Task: estimate the PET-OMat-S+D3(BJ) (machine-learned potential) result for orpiment (arsenious sulfide) (+2% biaxial strain in the (010) plane, other dimensions held).
Answer: E_strained − E_unstrained 4.704 meV/atom and average in-plane stress (tensile positive) 1.612 GPa

Q: What does HSE06+D3 give for AuAsS in Pca2₁ (+3% biaxial strain in the (001) plane, other dimensions held) (remark: doubtful: two programs disagree under rev-vdW-DF2)?
A: The E_strained − E_unstrained is 13.04 meV/atom.

Q: What does DFT (r2SCAN) give for L12 Pd3Sn in Pm-3m (+1.2% biaxial strain in the (001) plane)?
A: The E_strained − E_unstrained is 2.769 meV/atom and the average in-plane stress (tensile positive) is 2.320 GPa.

Q: What does SevenNet-l3i5+D3(BJ) (machine-learned potential) give for C₆N₄ (ethenetetracarbonitrile) in P2₁/c (+1.6% biaxial strain in the (010) plane)?
A: The E_strained − E_unstrained is 0.431 meV/atom and the average in-plane stress (tensile positive) is 0.279 GPa.

Task: estimate the SevenNet-0 (machine-learned potential) result for ordered Si₀.₅Sn₀.₂₅Ge₀.₂₅ in Cc (-2% uniaxial strain along [001]).
Answer: E_strained − E_unstrained 2.213 meV/atom and axial stress under uniaxial loading (tensile positive) -1.467 GPa

Task: estimate the HISS result for ordered HgSe₀.₅Te₀.₅ in R3m (+4.5% biaxial strain in the (11-20) plane, other dimensions held).
Answer: E_strained − E_unstrained 41.00 meV/atom and average in-plane stress (tensile positive) 4.131 GPa

Q: What does PET-OMat-S (machine-learned potential) give for L12 Pt₃Ag (-0.8% uniaxial strain along [001])?
A: The E_strained − E_unstrained is 0.289 meV/atom and the axial stress under uniaxial loading (tensile positive) is -0.718 GPa.

Q: What does CHGNet 0.3.0 (machine-learned potential) give for Fe₂PtNi₅ in Cmmm (+1% biaxial strain in the (001) plane)?
A: The E_strained − E_unstrained is 0.625 meV/atom and the average in-plane stress (tensile positive) is 0.851 GPa.